Calculated properties

ordered CuIn₀.₅Ga₀.₅O₂ [#164] by a model fitted to full electron-phonon transport (PBEsol, on bands fitted to HSE06's) → peak n-type power factor (PF) 6 μW/(cm K²)